crystal	space group	functional	remark	formation enthalpy [eV/atom]
C₆H₉BF₃NO	P2₁/c	r2SCAN+D4	doubtful: it includes the strain energy of another functional's geometry	-0.8
Zn₃Sc₆CdMg₂	Cmmm	PET-OMat-S (machine-learned potential)	-	-0.3
MgThGe₂	I4/mmm	r2SCAN	-	-0.6
PtLa₂O₄	Cmce	r2SCAN	-	-2.8
GaNpO₆H₂	P1̄	r2SCAN	-	-2.0
SrNiZn2Ga	Imm2	r2SCAN	-	-0.3
Pb₂Sn₂STe₂Se	Pm	r2SCAN+rVV10	-	-0.4
SiSb4	P-3m1	r2SCAN+rVV10	-	0.1
Pm₆TeO₁₂	R3̄	r2SCAN	-	-3.3
RbCaSbS4	P21/m	r2SCAN+rVV10	-	-1.2
Ta₂K₃AsSe₁₁	Cc	PBEsol	-	-0.7
Hg4SrAs2	R-3m	LAK	doubtful: it includes the strain energy of another functional's geometry	0.1
Rb₂Ge₂O₃	I2₁3	r2SCAN+rVV10	-	-1.6
FeLaC₂	Cc	r2SCAN	-	-0.2
Ga₄Ir₂Sc	R3̄m	HSE06	-	-0.7
CuFe2InSe4	I-42m	r2SCAN	-	-0.4
Zr2Se3S3	Pm	r2SCAN+rVV10	-	-1.4
Cu₃K₃As₂	R3̄m	LDA	-	-0.3
Cu3Sb2	Pnma	r2SCAN+rVV10	-	0.1
CuRb₂Cl₃	Pnma	r2SCAN	-	-1.7
Ni2Cu4Zn5Ga2	R-3m	r2SCAN	-	-0.2
Fe₂MnY₃C₆	Amm2	r2SCAN	-	-0.3
Hg3SbAs2P3	Cm	vdW-DF3-opt2	doubtful: it includes the strain energy of another functional's geometry	0.1
SmNaP₂S₆	P2₁/c	r2SCAN0	-	-1.2